Bi2Ti4Hf3 (C2/m, #12) by r²SCAN -> magnetic moment per formula unit 0.00 μB